Task: estimate the DFT (r2SCAN) result for Na3Li2AgCl6 in C2/m.
Answer: unit-cell volume (Z = 2) 486.5 Å³

Q: What does r2SCAN+rVV10 give for Sc2Te3 in Fdd2, #43?
A: The unit cell volume (40 atoms) is 1224 Å³.

Q: What does DFT (r2SCAN) give for Y3Ir2CuAl3 in P-62m, #189?
A: The conventional cell volume (Z = 1) is 169.7 Å³.

Q: What does DFT-PBEsol give for RbHS in R3m?
A: The volume of the conventional unit cell (hexagonal axes, Z = 3) is 229.3 Å³.

Task: estimate the DFT (LDA) result for bcc K.
Answer: volume of the unit cell 125.1 Å³ and number of atoms in the cell 2

Task: estimate the PET-OMAD-S (machine-learned potential) result for AlB2-type LuB2 in P6/mmm, #191.
Answer: unit cell volume 32.77 Å³ and number of formula units Z 1

Task: estimate the r2SCAN+rVV10 result for NaPd2AlO6 in C2/m, #12.
Answer: unit-cell volume 248.0 Å³, number of atoms in the cell 20 and volume per atom 12.40 Å³

Q: What does DFT-PBE give for Hf3GeO8 in P2?
A: The conventional cell volume is 140.6 Å³ and the number of atoms in the cell is 12.

Q: What does PBE+D3(BJ) give for MgPbO2 in P4mm, #99?
A: The volume of the conventional unit cell is 67.10 Å³, the number of formula units Z is 1 and the volume per atom is 16.78 Å³.

Q: What does MS-B86bl give for Y6ZnAg in I4/mmm, #139?
A: The unit-cell volume (16 atoms) is 461.4 Å³ and the volume per atom is 28.84 Å³.

Task: estimate the hybrid DFT (HSE06) result for Ba8Hf3Nb4O24 in Pm-3m, #221.
Answer: cell volume 563.9 Å³ and number of atoms in the cell 39

Task: estimate the DFT-PBEsol result for CrNi2Ag in P4/mmm, #123.
Answer: unit cell volume (Z = 1) 48.36 Å³

Task: estimate the r2SCAN+rVV10 result for La2Cu2Sb3As in P4mm, #99.
Answer: volume of the unit cell (8 atoms) 189.6 Å³ and volume per atom 23.70 Å³

Task: estimate the DFT-PBEsol result for CsClF6 in R-3.
Answer: unit cell volume (hexagonal axes) 424.8 Å³ and number of formula units Z 3

Task: estimate the hybrid DFT (HSE06) result for Sn2GePb5 in Pm, #6.
Answer: unit cell volume 300.8 Å³ and number of atoms in the cell 8

Task: estimate the r2SCAN+SOC result for beta-HfMo2O8 in C2/c, #15.
Answer: unit cell volume 567.7 Å³ and number of atoms in the cell 44

Task: estimate the DFT-PBEsol result for Cs2Sn2BrCl5 in Cm.
Answer: unit cell volume 659.4 Å³ and number of atoms in the cell 20

Task: estimate the DFT (LDA) result for TiCuIn in P63/mmc.
Answer: volume of the unit cell 93.40 Å³, number of atoms in the cell 6 and volume per atom 15.57 Å³

Task: estimate the r2SCAN+rVV10 result for CuGa3As2Te2 in P-4m2, #115.
Answer: cell volume 197.0 Å³, number of atoms in the cell 8 and volume per atom 24.63 Å³

Q: What does hybrid DFT (HSE06) give for Hf6Ta2Si2GeC in C2, #5?
A: The unit cell volume is 411.0 Å³ and the number of atoms in the cell is 24.

Task: estimate the DFT-PBEsol result for nitratine (NaNO3) in R-3c, #167.
Answer: conventional cell volume (hexagonal axes, Z = 6) 372.2 Å³

Q: What does DFT (r2SCAN) give for MnNi2Be2 in P4/mmm, #123?
A: The volume of the conventional unit cell is 97.60 Å³ and the number of atoms in the cell is 10.

Task: estimate the MS2 result for Ti3GeC2 MAX phase.
Answer: volume of the unit cell 145.8 Å³ and number of formula units Z 2

Q: What does MACE-MPA-0+D3(BJ) (machine-learned potential) give for SnGeO4 in Cmmm?
A: The unit cell volume (12 atoms) is 131.4 Å³ and the volume per atom is 10.95 Å³.